BaCuSF (barium copper sulfide fluoride) [P4/nmm, #129], F monovacancy / r²SCAN with HSE06 band edges / unpaired-spin count for q = +1: 0.00 / unpaired-spin count for q = 0: 1
TaNiRuCu [Pmmm, #47] / DFT-r2SCAN / modulus of elasticity in shear: 107 GPa / Young's modulus of elasticity: 280 GPa / Poisson's ratio σ: 0.31 / D$_{calc}$: 12.7 g/cm3 / bulk modulus under hydrostatic loading: 240 GPa / universal elastic anisotropy index: 0.87
SrIr$_2$InSn [P4/nmm, #129] / DFT-r2SCAN / Sr-site V$_{zz}$: 2.19 ×10²¹ V/m² / EFG asymmetry parameter η at the Sr site: 0.00 / size of the Sr NMR quadrupolar coupling C$_Q$: 16.1 MHz / frequency of the uppermost Sr NQR line: 2.69 MHz / In-site V$_{zz}$: -1.55 ×10²¹ V/m² / EFG asymmetry parameter η at the In site: 0.00
K2HgPu3O12 [P-1] / r²SCAN+U / net spin moment μ$_S$ from a spin-orbit calculation: 1.87 μB per formula unit
monoclinic PbGa2UBr8 [P2/m] / r²SCAN+U / magnitude of the U spin magnetic moment with spin-orbit coupling: 1.86 μ_B / net spin moment μ$_S$ from a spin-orbit calculation: 1.91 μB per formula unit
TaNbN2 [Pmma], 3 + 3 superlattice / DFT-HSE06 / formation energy from the elements: -1.24 eV/atom
RbGdCuSe$_3$ [Cmcm, #63] / r²SCAN+rVV10 / computed E$_g$: 0.00 eV
CaCo$_2$SiAs [I4mm, #107] / DFT-r2SCAN / occupation n_4p per As atom: 4.0 / mean energy of the filled arsenic 4p states measured from the Fermi level: -4.37 eV
Ca$_2$Cu$_2$Si [C2/c, #15] / DFT-r2SCAN / bulk modulus K: 61 GPa
Co$_2$B (dicobalt boride) [Fddd, #70], (010) facet, Co-terminated, with Co$_2$B$_2$ beneath / DFT-r2SCAN / Co surface-atom displacement along the outward normal, referenced to the slab center: -0.17 Å
P63/mmc La(0001) on I4/mmm Sr4As2O(101) / r²SCAN+rVV10 (remark: this method failed a lab check: work of separation) / interface separation energy: 1.04 J m-2
CoPdAu [P4/nmm, #129] / DFT-r2SCAN / Fermi-level density of states: 0.70 per eV per atom